DFT results

With DFT-r2SCAN, we obtain for Zr4FeSi [P4/mcc, no. 124] a field gradient Vzz (Zr) of 5.39 ×10²¹ V/m², a field gradient's asymmetry (Zr) of 0.83, a quadrupole coupling size (Zr) of 23.0 MHz, a highest NQR line (Zr) of 6.25 MHz, a field gradient Vzz (Fe) of -3.72 ×10²¹ V/m² and a field gradient's asymmetry (Fe) of 0.00. With DFT-r2SCAN, we obtain for LiInW2O8 [C2/c, no. 15] (for T = 600 K) a frequency below which heat is carried (50%) of 57 cm-1 and a frequency below which heat is carried (90%) of 614 cm-1. Calculations on MgBeZn2Te4 [P3m1, no. 156] with DFT-PBEsol yield a lattice constant a of 4.249 Å, a lattice constant c of 14.19 Å, a density of 5.047 g/cm³ and a mean distance to the nearest neighbour of 2.578 Å. Calculations on Au6AlSn [C2/m, no. 12] with DFT-r2SCAN yield a states at Fermi level with spin-orbit coupling of 0.27 per eV per atom. Calculations on the (011) face of CaAl2Se4 [Fddd, no. 70] with DFT-r2SCAN yield a surface energy of 0.38 J/m2. Calculations on Ca2Au3Zn [Pmm2] with DFT-r2SCAN yield an absorption of a small sphere in water (400 to 700 nm) of 24 μm²/μm³ and an absorption of a small sphere in water (700 to 1350 nm) of 11 μm²/μm³. With SevenNet-l3i5 (machine-learned potential), we obtain for Co2AgCu [I-4m2, no. 119] a volume of 13.1 Å³/atom. Calculations on a F-on-O substitution (F_O) in SrSnV2O8 [C2/c, no. 15] (Wyckoff site 8f, x = 0.04, y = 0.28, z = 0.09, optimal growth conditions for forming this defect) with r2SCAN with HSE06 band edges yield a formation energy with Fermi level at valence band top (charge +1) of -2.12 eV and a formation energy with Fermi level at valence band top (charge 0) of 1.24 eV. Calculations on Ca2PdPt3Ge4 [P-4m2] with DFT-r2SCAN yield a mean Bader charge (Ca) of 1.46 e, a mean Bader charge (Pd) of -0.50 e, a mean Bader charge (Pt) of -1.20 e and a mean Bader charge (Ge) of 0.29 e. With DFT-r2SCAN, we obtain for SrZnZr2N4 [Cmcm, no. 63] (for T = 300 K) a frequency below which heat is carried (50%) of 80 cm-1 and a frequency below which heat is carried (90%) of 284 cm-1. Calculations on Tl3Ca2SbO6 [C2/m, no. 12] with r2SCAN shifted to the HSE06 gap yield a computed onset above band gap of 0.72 eV, an onset of direct absorption at 10 per μm of 2.66 eV, a direct absorption at 589 nm of 0.00 per μm and an efficiency of an ideal solar cell 0.5 μm thick by direct absorption of 9.5 %. With r2SCAN+U shifted to the HSE06 gap, we obtain for Ca2TiVO6 [P21/m, no. 11] a refractive index at long wavelengths of 2.28, an electronic permittivity of 5.20, a refractive index at 589 nm of 2.43, a birefringence at long wavelengths of 0.056, a birefringence at 589 nm of 0.099 and an onset of direct absorption at 1 per μm of 2.37 eV. With DFT-PBEsol, we obtain for ordered ZrSb0.5P0.5 [P63/mmc, no. 194] a density of states within about 0.2 eV of the Fermi level of 0.241 states/eV per atom. Calculations on Ca6AgIn5 [P2/m, no. 10] with DFT-r2SCAN yield a width of hyperbolic range of 0.00 eV and a mean interband ε2 from 800 to 2500 nm of 18. With DFT-r2SCAN, we obtain for Nb6InSn [Amm2, no. 38] a reflectance (450 nm) of 51 %, a reflectance (550 nm) of 53 %, a reflectance (633 nm) of 56 % and a reflectance (650 nm) of 57 %. With DFT-r2SCAN, we obtain for BaGaAl3 [I4mm, no. 107] a nearest neighbours (Ga–Al) of 2.66 Å and a nearest neighbours (Ba–Ga) of 3.46 Å.